Computed values

Within rVV10, a neutral vanadium interstitial in Mo3VS6Se2 in Cm (24-site supercell) is found to have a spin polarisation near the Fermi level of 7.34 %, a net spin moment of the cell of 2.638 μB and a largest spin moment on one atom of 1.884 μB.
Within DFT-r2SCAN, the Co-Ag compound CoAg5 in Cmmm (remark: not the ground state; doubtful) is found to have a spin polarisation near the Fermi level of -13.20 %.
Within DFT-HSE06, the (1 1 0) surface of Fe-Pt-Pd-Ni compound Fe5Pt2PdNi2 in P4/mmm (t_film = 5.6 Å) (remark: doubtful) is found to have a spin polarisation near the Fermi level of -31.59 %.
Within rSCAN, the rubidium copper aluminum fluoride RbCuAlF6 in P312 is found to have a spin polarisation near the Fermi level of -100 % and a largest spin moment on one atom of 0.780 μB.